Simulation summary

Compound  Space group  Functional  Remark  Result
InCuPbS3  Cmcm  DFT-r2SCAN  -  formation energy -0.56 eV per atom
Au2AgZn4  R-3m  MACE-MPA-0 (machine-learned potential)  -  formation energy -0.16 eV per atom
BePbPAs  I212121  PET-OMat-S (machine-learned potential)  -  shear modulus (Hill average) 34.74 GPa; Young's modulus (Hill average) 87.10 GPa; Poisson's ratio (Hill average) 0.253; longitudinal speed of sound in a polycrystal 4.208 km/s; transverse speed of sound in a polycrystal 2.418 km/s; elastic Debye temperature 283.2 K
MgCu2-type ZrFe2  -  DFT-r2SCAN  without LO-TO splitting  highest zone-center phonon frequency 329 cm⁻¹